First-principles data

r²SCAN predicts that InIrSr3 (Pmmn) has a N(EF) of 0.76 per eV per atom. HSE06 with spin–orbit coupling predicts that electrons in AgCuIn2Se4 (I-42m) has a S (600 K, doping 1e+18 cm⁻³) of -273 μV K⁻¹ and a S (600 K, doping 1e+19 cm⁻³) of -115 μV K⁻¹. r²SCAN gives AlC4Ti8 (I4/m) a N(EF) of 0.59 per eV per atom. r2SCAN+U shifted to the HSE06 gap gives F4MnZn (Pnc2) a lowest photon energy with direct absorption coefficient α_dir ≥ 1 μm⁻¹ of 5.52 eV, a computed excess of the optical onset over the energy gap of 0.97 eV, a lowest photon energy with direct absorption coefficient α_dir ≥ 10 μm⁻¹ of 7.16 eV, an optical absorption coefficient for vertical transitions at a wavelength of 589 nm of 0.00 per μm and a theoretical maximum power conversion efficiency of a 0.5 μm thick solar cell from direct absorption of 0.0 %. r²SCAN predicts that GaO6Y3 (Cmc2_1) (T/K = 600) has a κph of 3.0 W/m·K, an isotopically pure lattice thermal conductivity of 3.0 W/m·K, a lattice thermal conductivity including grain-boundary scattering (100 nm grains) of 2.5 W/m·K, a thermal diffusivity α (lattice only) of 1.0 mm²/s, an isochoric volumetric heat capacity of 2.93 MJ/(m³ K) and a mode-heat-capacity-weighted average anharmonic linewidth as a percentage of frequency of 3.9. r²SCAN gives MnPt2W (P4/mmm) a 450 nm reflectance of 58 %, a 550 nm reflectance of 57 %, a 633 nm reflectance of 59 % and a 650 nm reflectance of 60 %. GGA-PBEsol predicts that KLuSe2 (P-3m1) (under biaxial strain of -1% in the (10-10) plane) (remark: without LO-TO splitting) has a highest optical phonon frequency at Γ of 184 cm^-1. r²SCAN predicts that AuFe2Pt9 (P4/mmm) has a normalized volume derivative of the magnetic moment, (V/M)(dM/dV) of 0.48 and a bulk modulus of 242 GPa. r²SCAN predicts that CaCo2GeP (I4mm) has a resistivity × MFP, worst axis of 17.4 ×10⁻¹⁶ Ω m². r²SCAN predicts that Ca3Ga3Si (C2/m) has an unscreened Drude ħω_p of 2.79 eV, a lowest unscreened intraband plasma energy over electric-field directions of 1.60 eV, an energy of the lowest plasmon mode of 12.82 eV, an opaque-surface solar absorptance α_sol of 46 %, a daylight transmission at 10 nm thickness of 28 % and a width of the hyperbolic region of 0.00 eV. r2SCAN+rVV10 predicts that germanium-silicon-selenium-sulfur glass (16 at.% Ge, 24 at.% Si, 16 at.% Se and 44 at.% S) (remark: a learned potential made the glass) has a high-frequency dielectric constant of 5.24 and a static relative permittivity of 8.53. r²SCAN gives RhSe4V2 (C2/m) a rigidity modulus of 47 GPa and a Young's modulus of elasticity of 117 GPa. r²SCAN gives COS2Sc4 (P2/m) an elastic tensor component C44 of 105 GPa, an elastic tensor component C55 of 103 GPa, an elastic tensor component C66 of 89.3 GPa, an elastic tensor component C15 of -14.1 GPa, an elastic tensor component C25 of 11.0 GPa and an elastic tensor component C35 of -0.4 GPa. r²SCAN gives BaFeO10Si4 (P4/ncc) (remark: in its own antiferromagnetic order) a net spin moment of 0.00 Bohr magnetons per atom. r2SCAN+rVV10 predicts that Rb2S4Te(110) (C2/m) has a surface ionization potential of 3.71 eV. HSE06 with spin–orbit coupling predicts that a SiGe (Ge content 18.75%)/SiGe (Ge content 37.5%) heterostructure, strained to Si (110) has a conduction band offset of Si0.625Ge0.375 with respect to Si0.8125Ge0.1875 of 0.0411 eV, a valence band offset of Si0.8125Ge0.1875 with respect to Si0.625Ge0.375 of -0.201 eV, a computed band gap of Si0.8125Ge0.1875 of 0.955 eV and a computed band gap of Si0.625Ge0.375 of 0.795 eV.